First-principles data

Compound & Symmetry & Theory & Result \\
\hline
LaNi2Al3 & P6/mmm & MACE-MPA-0 (machine-learned potential) & cell volume (Z = 1) 102.3 Å³; volume per atom 17.05 Å³ \\
Zr2TcIn & P4/mmm & r2SCAN & cell volume 79.80 Å³; number of formula units Z 1 \\
FeNa$_{3}$O$_{4}$ & P2/c, #13 & r2SCAN+U & conventional cell volume (16 atoms) 175.7 Å³ \\
Zn$_{2}$Ge$_{2}$P$_{3}$As & C2, #5 & PBEsol & cell volume (16 atoms) 325.1 Å³ \\
Sc4TaP5 & Immm & vdW-DF2 & unit cell volume 383.0 Å³; number of formula units Z 2; volume per atom 19.15 Å³ \\
NiAgRh5 & R3m & PET-OMat-S (machine-learned potential) & unit-cell volume (hexagonal axes) 296.5 Å³; number of atoms in the cell 21 \\
Fe$_{4}$SbAs & Imma, #74 & HSE06 & unit cell volume (24 atoms) 378.5 Å³ \\
NbFeO$_{4}$ & C2/m, #12 & r2SCAN+U & conventional cell volume 307.4 Å³; number of atoms in the cell 24; volume per atom 12.81 Å³ \\
Rb2LiLaBr6 & Fm-3m & r2SCAN+rVV10 & unit-cell volume 1372 Å³; number of formula units Z 4 \\
SbB$_{3}$O$_{6}$ & P6$_{3}$, #173 & r2SCAN+rVV10 & cell volume V (20 atoms) 335.8 Å³ \\
Zn$_{4}$PtMn$_{3}$ & Cmmm, #65 & WC & cell volume 213.1 Å³; number of atoms in the cell 16 \\
O & C2/m, #12 & BEEF-vdW & volume of the conventional unit cell 213.2 Å³; number of atoms in the cell 16 \\
TiSe & Pnma, #62 & PET-OMAD-S (machine-learned potential) & cell volume V 134.6 Å³; number of formula units Z 4 \\
Ti$_{6}$Si$_{2}$C & P-62m, #189 & r2SCAN+SOC & volume of the unit cell 126.8 Å³; number of atoms in the cell 9 \\
Ga$_{2}$Ag$_{6}$Sr & P4/mmm, #123 & r2SCAN+rVV10 & cell volume 174.0 Å³; number of atoms in the cell 9 \\
La$_{4}$Se$_{3}$S & Pm-3m, #221 & r2SCAN+rVV10 & unit cell volume (8 atoms) 219.4 Å³ \\
AlGaMgS$_{2}$Te$_{2}$ & P1, #1 & SevenNet-0 (machine-learned potential) & volume of the unit cell (7 atoms) 192.2 Å³ \\
Ti$_{2}$W$_{2}$SeTe$_{7}$ & P3m1, #156 & rev-vdW-DF2 & cell volume (12 atoms) 307.0 Å³ \\
IrLaPoO$_{6}$ & P312, #149 & r2SCAN & volume of the unit cell 132.6 Å³; number of formula units Z 1 \\
FeLiF$_{4}$ & Cmmm, #65 & r2SCAN & conventional cell volume 129.3 Å³; number of formula units Z 2 \\
Au$_{2}$Th & P6/mmm, #191 & r2SCAN & volume of the unit cell (Z = 1) 68.22 Å³ \\
Co$_{2}$IrNb & Amm2, #38 & r2SCAN & unit cell volume (Z = 4) 207.2 Å³ \\
CaSn2P2 & R-3m & r2SCAN & volume of the unit cell (hexagonal axes) 369.6 Å³; number of atoms in the cell 15 \\
monoclinic WO$_{2}$ & - & rVV10 & cell volume V 138.7 Å³; number of atoms in the cell 12 \\
SnNbS$_{2}$Se$_{2}$ & P-1, #2 & HSE06+D3(BJ) & cell volume (6 atoms) 130.5 Å³ \\
NbAl & P4/mmm & r2SCAN & unit-cell volume (Z = 1) 33.36 Å³ \\
Bi$_{3}$O$_{4}$I & P4/mmm, #123 & r2SCAN & cell volume V 154.5 Å³; number of formula units Z 1 \\
FeMn$_{12}$Sr & Fm-3c, #226 & PBE & unit-cell volume (Z = 8) 1401 Å³ \\
Ta$_{4}$Zr$_{4}$N$_{11}$ & C2/m, #12 & r2SCAN & volume of the conventional unit cell 479.2 Å³; number of formula units Z 2 \\
Cd$_{2}$SrGe$_{2}$ & I4/mmm, #139 & r2SCAN & volume of the conventional unit cell 239.4 Å³; number of atoms in the cell 10; volume per atom 23.94 Å³ \\
AgPd$_{2}$Ti$_{2}$ & P4/mbm, #127 & r2SCAN & unit cell volume 163.3 Å³; number of formula units Z 2 \\
Al$_{3}$CuTi$_{2}$ & Cm, #8 & EAM (force field) & unit cell volume (12 atoms) 195.3 Å³; volume per atom 16.28 Å³ \\